Calculated properties

- monoclinic Sr₂Pt₂In₃Sn (#8): r2SCAN interband contribution to ε2 at 0.5 eV 60, interband contribution to ε2 at 0.75 eV 39, interband contribution to ε2 at 1 eV 27, interband contribution to ε2 at 1.25 eV 20, interband contribution to ε2 at 1.5 eV 22, interband contribution to ε2 at 2 eV 15
- monoclinic Ba₂Ir₂Zn₃Ga (#8): r2SCAN interband contribution to ε2 at 3 eV 9.3, interband contribution to ε2 at 5 eV 4.1
- monoclinic Y₂RhSnSi (#12): r2SCAN interband contribution to ε2 at 3 eV 12, interband contribution to ε2 at 5 eV 8.9
- tetragonal TiNiAg (#107): r2SCAN interband contribution to ε2 at 3 eV 21, interband contribution to ε2 at 5 eV 4.9
- orthorhombic AuZn₂ (#63): r2SCAN interband contribution to ε2 at 3 eV 14, interband contribution to ε2 at 5 eV 3.9
- orthorhombic ZrRuAl (#62): r2SCAN interband contribution to ε2 at 3 eV 17, interband contribution to ε2 at 5 eV 8.6
- tetragonal Sr₂Mg₄Au₃Zn (#115): r2SCAN interband contribution to ε2 at 3 eV 2.7, interband contribution to ε2 at 5 eV 4.4
- tetragonal Mn₄FeRh₅ (#123): r2SCAN interband contribution to ε2 at 3 eV 15, interband contribution to ε2 at 5 eV 8.7